Simulation summary

## GaAs (gallium arsenide)
DFT-r2SCAN results
specific heat (300 K): 0.322 kJ/(kg K)

## Au8Ag3Sr [R3m, no. 160]
DFT-r2SCAN results
average Sr Bader charge: 1.46 e
average Ag Bader charge: 0.21 e
average Au Bader charge: -0.26 e